First-principles data

With r2SCAN meta-GGA, we obtain for Zr2ON2 (space group Pbca) a magnetic moment of 0.00 μB per formula unit.

Calculations on stannite MnCu2GeSe4 with r2SCAN meta-GGA yield a magnetic moment of 0.00 μB per formula unit.

Calculations on AuLi4H3 (space group R-3m) with vdW-DF3-opt2 yield a magnetic moment of 0.00 μB per formula unit.

Calculations on Pb2VO8Se2Cl (space group P2_1) with r2SCAN meta-GGA yield a magnetic moment of 0.00 μB per formula unit.

Calculations on Be(CN)2 (space group P-43m) with r2SCAN meta-GGA yield a magnetic moment of 0.00 μB per formula unit.

With r2SCAN meta-GGA, we obtain for MoHf2Si2 (space group P4/mbm) a magnetic moment of 0.00 μB per formula unit.

With DFT (PBE), we obtain for NiYbH (space group Cmcm) a magnetic moment of 0.4 μB per formula unit.

With DFT (PBEsol), we obtain for CoNiIn (space group P3m1) (remark: another spin order may be lower) a magnetic moment of 1.10 μB per formula unit.